1. rhombohedral Y8Si3Te4S (No. 166): r2SCAN+rVV10 modulus of rigidity (G) 46.0 GPa, Young's modulus E 113 GPa, Poisson's ratio σ 0.23, D_calc 5.22 g/cc, bulk modulus 70.1 GPa, universal anisotropy index A^U 0.75
2. hexagonal ZrTiCSe (No. 186): r2SCAN meta-GGA modulus of rigidity (G) 114 GPa, Young's modulus E 277 GPa, Poisson's ratio σ 0.22, D_calc 6.38 g/cc, bulk modulus 163 GPa, universal anisotropy index A^U 0.08
3. monoclinic NaCu4O(PO4)2Cl (No. 14): r2SCAN+U modulus of rigidity (G) 28 GPa, Young's modulus E 77 GPa
4. Cd3Al2Ge3O12 garnet: r2SCAN meta-GGA modulus of rigidity (G) 81 GPa, Young's modulus E 209 GPa